First-principles data

At the r2SCAN level, monoclinic Cd3N2 in C2/m shows a volume of the conventional unit cell of 459.1 Å³ and a number of atoms in the cell of 30.